Task: estimate the r²SCAN result for LuCuSi (space group P63/mmc).
Answer: imaginary dielectric function ε2 (interband only) at 0.5 eV 7.1, imaginary dielectric function ε2 (interband only) at 0.75 eV 24, imaginary dielectric function ε2 (interband only) at 1 eV 58, imaginary dielectric function ε2 (interband only) at 1.25 eV 35, imaginary dielectric function ε2 (interband only) at 1.5 eV 22 and imaginary dielectric function ε2 (interband only) at 2 eV 19